First-principles data

Within r²SCAN, tetragonal AsCGeSc₄ (space group I4mm) is found to have a ρλ product along the least favorable axis of 24.1 ×10⁻¹⁶ Ω m².